First-principles data

tungsten nickel phosphide (WNiP8) (P-31c, No. 163) was studied in r2SCAN, where its unit cell volume equals 294.6 Å³ and its number of formula units Z equals 2.
Within r²SCAN+rVV10, LaCeO2I2 (P4mm, No. 99) is found to have a unit cell volume of 155.7 Å³ and a number of formula units Z of 1.